DFT results

VAlO3 (C2/c), randomly substituted solid solution
functional: r²SCAN+U
E_f: -2.92 eV/atom